Calculated properties

ScInTe2 [R-3m, No. 166] by r²SCAN+rVV10 → elongation of the crystal's equilibrium form 1, Wulff shape flatness 1.56, surface area fraction of the dominant form on the equilibrium crystal shape 41 %, area-weighted mean surface energy from the Wulff construction 0.394 J m-2, ΔEf (5 nm particle) -0.890 eV/atom, particle sphericity from the Wulff construction 0.89
SrTiSi2O7 [Cmcm] by r²SCAN+rVV10 → elongation of the crystal's equilibrium form 1.128, surface area fraction of the dominant form on the equilibrium crystal shape 49 %, area-weighted mean surface energy from the Wulff construction 1.00 J m-2